First-principles data

* intermetallic Mg4RhPd2 in Cmmm: r²SCAN mean imaginary part of the interband dielectric function from 800 to 2500 nm 38
* Na2PdO3 (sodium palladium oxide) in C2/m: GGA-PBEsol cell volume per atom 11.0 Å³ per atom
* intermetallic PdPtZn3Sn2 in P63/mmc: r²SCAN hyperbolic bandwidth 0.00 eV, mean imaginary part of the interband dielectric function from 800 to 2500 nm 30
* Cs2PoI6 in Fm-3m: r²SCAN+rVV10 principal EFG component Vzz at the Cs site 0.00 ×10²¹ V/m², principal EFG component Vzz at the Po site 0.00 ×10²¹ V/m², principal EFG component Vzz at the I site 54.5 ×10²¹ V/m², EFG asymmetry (I) 0.00, magnitude of e²qQ/h at the I site 906 MHz, highest I NQR frequency 272 MHz
* IrPdP (iridium palladium phosphide) in P4/nmm: r²SCAN interband ε2 at 3 eV 13, interband ε2 at 5 eV 9.3
* NaLi4I5 in I4/mmm: HSE calculated direct band gap 5.15 eV, calculated energy gap including spin-orbit interaction 4.77 eV, calculated Eg^dir (with SOC) 4.77 eV
* Sr2ZnTeO6 (110) surface in C2/m: r²SCAN (remark: may be polar) surface energy 1.71 J/m²
* Pb3Zn3Te5Se in Cm: rVV10 (remark: doubtful) electron band mass 0.21 m0
* MgSiF6·6H2O in P21/c: r²SCAN+rVV10 energy offset between the first and second valence bands 0.00 eV
* Ca2CuNiN2 (calcium copper nickel nitride) in P42/mnm, (110)-oriented surface: GGA-PBEsol surface energy 1.51 J/m²
* intermetallic Sc6NiGa5 in Cmmm: r²SCAN compression modulus 88 GPa
* YRu4P3 (yttrium ruthenium phosphide) in P4/mmm: r²SCAN Y 4d projected DOS at the Fermi level (states/eV per Y atom) 0.25, Ru 4d projected DOS at the Fermi level (states/eV per Ru atom) 0.78, P 3p projected DOS at the Fermi level (states/eV per P atom) 0.11
* KBeAs (potassium beryllium arsenide) in Pnma: r²SCAN formation energy -0.56 eV per atom
* K3PmDy2S6 in C2/m: r²SCAN+rVV10 me* (DOS) 1.4 m0, Nc at 300 K 4.1e+19 cm^-3, energy offset of the second conduction band from the first 0.47 eV, hole effective mass mh* 0.90 m0, density-of-states mass md* for holes 1.7 m0, effective density of states in the valence band at 300 K 5.3e+19 cm^-3
* Mg3MnRh4 in Im-3m, (110) surface: r²SCAN surface energy 1.79 J/m²
* Rb4AuBr7 (rubidium gold bromide) in C2/m: r²SCAN+rVV10 perceptual lightness L* 54, CIELAB a* 3, CIELAB yellow-blue coordinate b* 33, chroma C* 34
* WMo2S6 (tungsten molybdenum sulfide), 2D sheet, biaxial strain ε∥ = +4.5%: HISS VBM depth below vacuum 6.34 eV
* Tl3TbBi2S6 (thallium terbium bismuth sulfide) in C2/m: r²SCAN+rVV10 electron effective mass me* at 7° to [10−1] 0.19 m0, b-axis electron effective mass 0.35 m0, electron effective mass me* at 13° to [101] 0.37 m0
* intermetallic TiPd2Zn in I4/mmm: r²SCAN real permittivity ε′ at 633 nm 4.0, dielectric loss factor ε″ at 633 nm wavelength 25
* intermetallic Ba2Mg4Sn3Bi in P-4m2: r²SCAN compression modulus 40 GPa
* Sr4N2S in Cmcm: r²SCAN shifted to the HSE06 gap calculated offset of the absorption onset above the band gap 0.33 eV, lowest photon energy with direct absorption coefficient α_dir ≥ 10 μm⁻¹ 2.24 eV, optical absorption coefficient for vertical transitions at a wavelength of 589 nm 5.3 per μm, maximum theoretical PV efficiency for a 0.5-micrometer-thick absorber (direct absorption only) 21.8 %
* Gd4Zr3O12 in P-1: r²SCAN hole effective mass at 14° from [110] 8.8 m0, mh* (20° from c*) 15 m0, hole effective mass at 19° from [1−10] 32 m0
* TiPt4S3Se7 in P3m1: r²SCAN+D3(BJ) electronic DOS in a window of about ±0.4 eV centered on the Fermi energy 0.172 states/eV per atom
* ZrSeTe in P3m1, +1.2% biaxial strain in the (0001) plane: r²SCAN+rVV10 calculated band gap 0.00 eV